crystal, method, remark, threshold-voltage change (ΔVTH) [V], added thickness [Å], energy per cation with respect to the bulk crystalline oxide [eV]
a-SiO2/a-HfO2 (oxide layer: 50% Tm + 50% W), r2SCAN meta-GGA, a learned potential made the glass, -0.136, 3.44, 0.027
amorphous SiO2/largely crystalline HfO2 with an oxide layer whose cations are 75% Y and 25% Ta, r2SCAN meta-GGA, a learned potential made the glass, -0.205, 2.724, -0.103
amorphous SiO2/HfO2 with an oxide layer of 75% Pb and 25% Sr, r2SCAN meta-GGA, a learned potential made the glass, -1.01, 2.92, -0.568
amorphous SiO2/largely crystalline HfO2 with an oxide layer whose cations are 75% Pr and 25% Gd, r2SCAN meta-GGA, a learned potential made the glass, -0.551, 2.752, -0.418
amorphous SiO2/largely crystalline HfO2 with an oxide layer whose cations are 50% Ba and 50% Nb, r2SCAN meta-GGA, a learned potential made the glass, -0.804, 3.203, -1.066
amorphous SiO2/largely crystalline HfO2 with an oxide layer whose cations are 75% Rb and 25% Y, r2SCAN meta-GGA, a learned potential made the glass, -1.668, 2.801, -1.460
a-SiO2/largely crystalline HfO2 with a layer of ScO_x at an areal cation density of 10.9×10¹⁴/cm², r2SCAN meta-GGA, a learned potential made the glass; this method failed its lab check, -0.152, 3.130, 0.190